Computed values

compound & symmetry & functional & result \\
\hline
Tl2CeCu2S4 & C2/m & DFT (r2SCAN) & energy above the hull (EAH) 0.0 meV atom⁻¹; cohesive energy 4.07 eV/atom; ρ 6.47 g/cm^3; formation energy with SOC -0.957 eV/atom \\
tetragonal GdBiOSe2 & P4/nmm & r²SCAN+rVV10 & energy above the hull (EAH) 40 meV atom⁻¹; cohesive energy 4.89 eV/atom; ρ 7.60 g/cm^3; formation energy with SOC -1.826 eV/atom \\
monoclinic Tl2ReO2F4 & C2/m & r²SCAN+rVV10 & energy above the hull (EAH) 28 meV atom⁻¹; cohesive energy 4.44 eV/atom; ρ 8.17 g/cm^3; formation energy with SOC -1.954 eV/atom \\
K3NpTi2O8 & P-3m1 & r²SCAN+U & energy above the hull (EAH) 81 meV atom⁻¹; ρ 4.12 g/cm^3 \\